orthorhombic Co2Si: theory against experiment

Heat capacity at 300 K. Calculations give 67.8 J/(K mol Co2Si) with r²SCAN, quasi-harmonic to first order, at constant pressure, with the electrons' part, if any. In the lab it is 70.67 J/(mol K) (heat capacity, 298.15 K).

Young's modulus. Calculations give 314 GPa with DFT-PBEsol, 302 GPa with DFT-r2SCAN and 311 GPa with r²SCAN+rVV10. In the lab it is 150 GPa.

Density. Calculations give 7.8 g/cm³ with r²SCAN+rVV10, 7.6 g/cm³ with DFT-PBE, 7.74 g/cm³ with DFT-r2SCAN, 7.9 g/cm³ with revTPSS, 7.83 g/cm³ with OFR2 and 7.882 g/cm³ with DFT-PBEsol. In the lab it is 7.28 g/cm³ (C37), 7.46 g/cm³ (X-ray), 7.42 g/cm³ (α (orthorhombic)) and 7.43 g/cm³ (orthorhombic).